Computed values

Calculations on C2HfTiW in R3m with SevenNet-0 (machine-learned potential) yield a lowest optical phonon frequency at Γ (imaginary shown as negative) of 93.27 cm^-1.